We ran r²SCAN on Ta$_2$PtC (R$\bar{3}$m) (remark: metallic, and in good metals electrons carry most of the heat) and found that its K/G is 3.24, its speed of longitudinal sound waves is 4.77 km/s, its shear sound velocity is 2.23 km/s, its average speed of sound is 2.51 km/s, its θ$_{Debye}$ is 309 K and its minimum lattice thermal conductivity is 0.88 W/(m·K).
We ran r²SCAN on HfRh$_4$Al$_3$ (R$\bar{3}$m) (remark: metallic, and in good metals electrons carry most of the heat) and found that its K/G is 4.29, its speed of longitudinal sound waves is 5.27 km/s, its shear sound velocity is 2.22 km/s, its average speed of sound is 2.51 km/s, its θ$_{Debye}$ is 308 K and its minimum lattice thermal conductivity is 0.92 W/(m·K).
We ran r²SCAN on CuNiSbS$_3$ (P2$_1$2$_1$2$_1$) and found that its K/G is 2.07, its speed of longitudinal sound waves is 4.25 km/s, its shear sound velocity is 2.30 km/s, its average speed of sound is 2.57 km/s, its θ$_{Debye}$ is 288 K and its minimum lattice thermal conductivity is 0.70 W/(m·K).
When Y$_5$BiP$_4$ (R$\bar{3}$m) is calculated with r²SCAN (remark: metallic, and in good metals electrons carry most of the heat), the K/G is 1.57, the speed of longitudinal sound waves is 5.39 km/s, the shear sound velocity is 3.17 km/s, the average speed of sound is 3.51 km/s, the θ$_{Debye}$ is 360 K and the minimum lattice thermal conductivity is 0.78 W/(m·K).
We ran r2SCAN+rVV10 on Sr$_2$CaAl$_2$Sb$_4$ (C2/m) and found that its K/G is 1.88, its speed of longitudinal sound waves is 3.81 km/s, its shear sound velocity is 2.12 km/s, its average speed of sound is 2.37 km/s, its θ$_{Debye}$ is 226 K and its minimum lattice thermal conductivity is 0.46 W/(m·K).
We ran r²SCAN on ZrNb$_4$Mo$_5$ (P4/mmm) (remark: metallic, and in good metals electrons carry most of the heat) and found that its K/G is 3.40, its speed of longitudinal sound waves is 5.57 km/s, its shear sound velocity is 2.56 km/s, its average speed of sound is 2.89 km/s, its θ$_{Debye}$ is 334 K and its minimum lattice thermal conductivity is 0.90 W/(m·K).
When Cs$_2$MnO$_4$ (cesium manganate(VI)) (Pnma) is calculated with r2SCAN+U, the K/G is 2.11, the speed of longitudinal sound waves is 3.12 km/s, the shear sound velocity is 1.68 km/s, the average speed of sound is 1.88 km/s, the θ$_{Debye}$ is 202 K and the minimum lattice thermal conductivity is 0.47 W/(m·K).
When Ba$_5$Si$_4$ (C2/m) is calculated with r²SCAN (remark: metallic, and in good metals electrons carry most of the heat), the K/G is 1.66, the speed of longitudinal sound waves is 3.48 km/s, the shear sound velocity is 2.01 km/s, the average speed of sound is 2.23 km/s, the θ$_{Debye}$ is 206 K and the minimum lattice thermal conductivity is 0.40 W/(m·K).